Sc2Te3 (Fddd), Zr on Sc's site, site 16g at 0.12 0.12 0.04, in the growth that favours it most by r²SCAN+rVV10 with HSE06 band edges → energy of defect formation with the Fermi level at the gap centre 0.08 eV
rhombohedral bismuth(III) telluride (R-3m, no. 166), Te vacancy hopping, ion charge: -2, path: the easiest by HSE06 on a learned potential's paths → activation energy for migration 1.09 eV
K2HgZn2Br6 (P-1) by r²SCAN+rVV10 → size of the Zn NMR quadrupolar coupling C_Q 16.3 MHz, maximum zinc nuclear quadrupole resonance (NQR) frequency 4.46 MHz
MoPd12Al3 (P4/mmm, no. 123) by DFT-r2SCAN → DOS at E_F 0.55 per eV per atom